First-principles data

With r²SCAN, we obtain for SnGe8Si (I-4) a cell volume of 471.6 Å³ and a number of formula units Z of 2.
With PET-OMAD-S+D3(BJ) (machine-learned potential), we obtain for Re2STe3 (P-1) a cell volume of 259.0 Å³ and a number of formula units Z of 2.
With r²SCAN, we obtain for Li4CdSn2S7 (Cc) a cell volume (Z = 4) of 1268 Å³.
With r²SCAN, we obtain for Sr5Se4Te (I4/m) a cell volume of 644.9 Å³, a number of formula units Z of 2 and a volume per atom of 32.25 Å³.
Calculations on tetragonal palladium(II) sulfide with r2SCAN+rVV10 yield a cell volume (16 atoms) of 274.9 Å³.
With r²SCAN, we obtain for CoRu3 (P-6m2) a cell volume (Z = 1) of 51.76 Å³ and a volume per atom of 12.94 Å³.
Calculations on Mo3Ge4Si2 (C222) with GGA-PBEsol yield a cell volume (18 atoms) of 257.2 Å³ and a volume per atom of 14.29 Å³.
With GFN1-xTB (tight binding), we obtain for GaAl6P7 (Cm) a cell volume of 604.4 Å³ and a number of formula units Z of 2.
Calculations on Sr3InO (C2/c) with r2SCAN+rVV10 yield a cell volume of 636.8 Å³ and a number of formula units Z of 4.
Calculations on Rb6TeSe5 (P31m) with r²SCAN yield a cell volume of 490.6 Å³ and a number of formula units Z of 1.
With HSEsol, we obtain for Tl2GeO3 (P63/mmc) a cell volume of 726.8 Å³, a number of atoms in the cell of 36 and a volume per atom of 20.19 Å³.
Calculations on Ga6AlN2Sb5 (Cm) with r²SCAN yield a cell volume (Z = 2) of 639.6 Å³ and a volume per atom of 22.84 Å³.